r2SCAN meta-GGA predicts that Cd2GeSiAs4 in I-4 (partner: Zn(0001), face: (1 1 0)) has an adhesion work on the Zn(0001) surface (r2SCAN meta-GGA) of 0.47 J/m2 and a r2SCAN wetting ratio with Zn(0001) of 0.599.